First-principles data

At the phonons alone in r2SCAN, at 300 K level, hexagonal ZnIr [P-6m2] shows a r2SCAN electron mean free path at 300 K of 10.5 nm. At the phonons alone in r2SCAN, at 300 K level, CrB-type AlHf [Cmcm] shows a r2SCAN electron mean free path at 300 K of 5.6 nm.